Calculations on Al3Cr4Zr2C3 i-MAX phase with r2SCAN meta-GGA yield a mean Bader basin volume (Zr) of 13.6 Å³, a mean Bader basin volume (Cr) of 11.1 Å³, a mean Bader basin volume (Al) of 16.3 Å³ and a mean Bader basin volume (C) of 10.8 Å³. Calculations on InCa3O (space group P6_3/mmc) with r2SCAN meta-GGA yield a mean Bader basin volume (Ca) of 15.4 Å³, a mean Bader basin volume (In) of 58.1 Å³ and a mean Bader basin volume (O) of 15.3 Å³.